Calculated properties

According to r2SCAN meta-GGA, V_Ga^0 (site 5 of 5) in AlGa5InSb7 (Cm) (vs. pure elements, 28 atoms/cell) (remark: doubtful) has a defect formation enthalpy ΔHf of 2.57 eV.
According to r²SCAN+rVV10, Ti_Si^0 (3-fold site) in TiCoScSi2 (C2/m) (vs. pure elements, 30 atoms/cell) has a defect formation enthalpy ΔHf of 2.44 eV.
According to PET-OMAD-S (machine-learned potential), Mg_Se^0 (6-fold site) in Y3MgBa3Se8 (R-3m) (vs. pure elements, 30 atoms/cell) has a defect formation enthalpy ΔHf of 6.34 eV.
At the r2SCAN meta-GGA level, a neutral Sm vacancy in Sm2ErYP4 (P2/m) (site 1f at 0 0.5 0.5, Sm-rich) shows a defect formation enthalpy ΔHf of 7.52 eV.
At the PET-OMat-S (machine-learned potential) level, V_In^0 (site 5 of 7) in In7P5As2 (P1) (vs. pure elements, 28 atoms/cell) shows a defect formation enthalpy ΔHf of 3.59 eV.
According to r2SCAN meta-GGA, V_S^0 in Sm2SCl4 (C2/c) (S-rich limit) has a defect formation enthalpy ΔHf of 4.60 eV.
At the HSE06 hybrid DFT level, Rh_Ge^0 (9-fold site) in Rh6ZrGe4 (P-6m2) (vs. pure elements, 33 atoms/cell) (remark: doubtful: it includes the strain energy of another functional's geometry) shows a defect formation enthalpy ΔHf of 4.72 eV.
According to r2SCAN meta-GGA, V_Cu^0 in CuAg3 (P4/nmm) (32-atom simulation cell, Cu-rich chemical potentials) has a defect formation enthalpy ΔHf of 0.64 eV.
At the r²SCAN+rVV10 level, Al_Ga^0 in AlGa2Fe6 (C2/m) (vs. pure elements, 27 atoms/cell) (remark: doubtful: it includes the strain energy of another functional's geometry) shows a defect formation enthalpy ΔHf of -0.21 eV.
At the r2SCAN meta-GGA level, a neutral Cu vacancy in ScCuSi (P-62m) (Cu-rich) shows a defect formation enthalpy ΔHf of 1.77 eV.
At the r2SCAN meta-GGA level, V_Ti^0 in Ni7Ti (Fm-3m) (32-atom simulation cell, Ti-rich chemical potentials) shows a defect formation enthalpy ΔHf of 2.47 eV.
At the PET-MAD-S 1.6 (machine-learned potential) level, V_Cu^0 (site 3 of 3) in Cu2Ag (C2/m) (36-atom simulation cell, Ag-rich chemical potentials) shows a defect formation enthalpy ΔHf of 0.95 eV.
According to MACE-MPA-0 (machine-learned potential), Hf_i^0 in TaHf3Se8 (P-3m1) (vs. pure elements, 36 atoms/cell) (remark: doubtful: it includes the strain energy of another functional's geometry) has a defect formation enthalpy ΔHf of -1.63 eV.
At the PET-OMat-S (machine-learned potential) level, V_Fe^0 in Ir6FeMo (P4/mmm) (vs. pure elements, 32 atoms/cell) (remark: not the ground state) shows a defect formation enthalpy ΔHf of 1.84 eV.
At the SevenNet-0 (machine-learned potential) level, H_i^0 in Ru2MnAs (P4/mmm) (vs. pure elements, 32 atoms/cell) shows a defect formation enthalpy ΔHf of 0.22 eV.
At the HSE06 hybrid DFT level, V_Sr^0 in Bi2ZnSr (I4/mmm) (vs. pure elements, 32 atoms/cell) (remark: doubtful: it includes the strain energy of another functional's geometry) shows a defect formation enthalpy ΔHf of 2.98 eV.